Calculated properties

At the MACE-MPA-0 (machine-learned potential) level, Na3Ag2AuC6 [C2/m] shows a bulk elastic modulus of 40 GPa. According to r²SCAN, tetragonal La₂NiIn₁₀ [I4/mmm, #139] has an imaginary dielectric function ε2 (interband only) at 0.5 eV of 69, an imaginary dielectric function ε2 (interband only) at 0.75 eV of 41, an imaginary dielectric function ε2 (interband only) at 1 eV of 32, an imaginary dielectric function ε2 (interband only) at 1.25 eV of 38, an imaginary dielectric function ε2 (interband only) at 1.5 eV of 40 and an imaginary dielectric function ε2 (interband only) at 2 eV of 26. According to r²SCAN, tetragonal MgTaNi₁₄ [P4/mmm, #123] has a main component Vzz of the EFG tensor at Mg of 0.09 ×10²¹ V/m², an electric field gradient asymmetry η at the magnesium nucleus of 0.00, a Mg quadrupolar coupling constant CQ (absolute value) of 0.423 MHz, a highest nuclear quadrupole resonance frequency of magnesium of 0.127 MHz, a main component Vzz of the EFG tensor at Ta of -5.12 ×10²¹ V/m² and an electric field gradient asymmetry η at the tantalum nucleus of 0.00. At the HSE level, monoclinic La₂MgZrO₆ [P2₁/c, #14] shows a calculated lowest direct bandgap of 5.94 eV and a calculated fundamental gap including spin–orbit effects of 5.95 eV. At the r²SCAN+rVV10 level, Fm3̄m Ac(110)/R3̄m B(112̄0), coincidence cell 2 shows a minimum interfacial distance of 2.65 Å and an interface dipole Δ of -0.998 eV. According to r²SCAN, HfPb2GeO8 [Cmmm] has a calculated Eg of 0.9 eV. At the r²SCAN with spin–orbit coupling level, valence-band holes in monoclinic Sr₂ZnPN [P2₁/m, #11] shows a highest power factor normalised by the relaxation time at 300 K of 9.3 ×10¹⁰ W/(m K² s), a highest power factor normalised by the relaxation time at 600 K of 22 ×10¹⁰ W/(m K² s) and a highest power factor normalised by the relaxation time at 900 K of 30 ×10¹⁰ W/(m K² s). According to BEEF-vdW, rhombohedral MgScInSiO₆ [R3, #146] has a CBM effective mass of 0.42 m_0.